DFT results

Crystal, Space group, Method, Result
Y3Ni2Al9, Immm, r2SCAN, partial DOS of Y 4d states at EF per eV and Y atom 0.70; partial DOS of Ni 3d states at EF per eV and Ni atom 0.35; partial DOS of Al 3p states at EF per eV and Al atom 0.20
AgInSO5, C2/c, MACE-MPA-0 (machine-learned potential), volume per atom 14.4 A^3/atom